Calculated properties

DFT (r2SCAN) predicts that BiRhTiO6 [No. 149] has a Ti 3d orbital occupancy per atom of 1.9, a titanium 3d band centre (filled states only, Fermi level at zero) of -4.23 eV, an O 2p orbital occupancy per atom of 4.9 and an oxygen 2p band centre (filled states only, Fermi level at zero) of -3.61 eV.

DFT (r2SCAN) gives NiRh18Zn10B8 [No. 127] a Ni 3d orbital occupancy per atom of 8.6, a nickel 3d band centre (filled states only, Fermi level at zero) of -2.10 eV, a Rh 4d orbital occupancy per atom of 8.4, a rhodium 4d band centre (filled states only, Fermi level at zero) of -2.97 eV, a Zn 3d orbital occupancy per atom of 10 and a zinc 3d band centre (filled states only, Fermi level at zero) of -7.25 eV.

DFT (r2SCAN) predicts that InSbO4 [P21/c] has an In 5s orbital occupancy per atom of 0.5, an occupied In 5s band center relative to the valence band maximum of -5.04 eV, an In 5p orbital occupancy per atom of 0.7, an occupied In 5p band center relative to the valence band maximum of -3.27 eV, a Sb 5s orbital occupancy per atom of 0.7 and an occupied Sb 5s band center relative to the valence band maximum of -8.17 eV.

DFT (r2SCAN) predicts that CaLaGa3OS6 [No. 4] has a La 5d orbital occupancy per atom of 1.4, an occupied La 5d band center relative to the valence band maximum of -2.49 eV, a La 4f orbital occupancy per atom of 0.2, an occupied La 4f band center relative to the valence band maximum of -1.46 eV, a Ga 4s orbital occupancy per atom of 0.9 and an occupied Ga 4s band center relative to the valence band maximum of -7.13 eV.

r²SCAN+rVV10 predicts that C6H6Br2Cl2CuN4 [P21/c] has a H 1s orbital occupancy per atom of 0.6, an occupied H 1s band center relative to the valence band maximum of -7.35 eV, a Br 4p orbital occupancy per atom of 5.0, an occupied Br 4p band center relative to the valence band maximum of -2.68 eV, a Cl 3p orbital occupancy per atom of 5.6 and an occupied Cl 3p band center relative to the valence band maximum of -1.87 eV.

r²SCAN+rVV10 gives Cs5NbO4F2 [Amm2] a Cs 5p orbital occupancy per atom of 5.9, an occupied Cs 5p band center relative to the valence band maximum of -6.73 eV, a Nb 4d orbital occupancy per atom of 2.8, an occupied Nb 4d band center relative to the valence band maximum of -2.11 eV, an O 2p orbital occupancy per atom of 5.0 and an occupied O 2p band center relative to the valence band maximum of -1.03 eV.

r²SCAN+rVV10 gives KHoS2 [No. 166] a K 3p orbital occupancy per atom of 6.0, an occupied K 3p band center relative to the valence band maximum of -12.77 eV, a Ho 5d orbital occupancy per atom of 1.8, a S 3p orbital occupancy per atom of 4.9 and an occupied S 3p band center relative to the valence band maximum of -1.51 eV.

DFT (r2SCAN) gives TbP5O14 [P21/c] a Tb 5d orbital occupancy per atom of 1.1, an occupied Tb 5d band center relative to the valence band maximum of -3.76 eV, a P 3p orbital occupancy per atom of 1.1, an occupied P 3p band center relative to the valence band maximum of -5.96 eV, an O 2p orbital occupancy per atom of 4.9 and an occupied O 2p band center relative to the valence band maximum of -3.07 eV.